Crystal; Space group; System; Method; Result
V2Ir3Sn; P4/mmm; -; MACE-MPA-0 (machine-learned potential); ΔEf -0.26 eV per atom
chalcopyrite AgGaS2(110) surface; -; outermost layer S, subsurface AgGa; r²SCAN; average surface stress (fxx + fyy)/2 (positive in tension) 0.6 N/m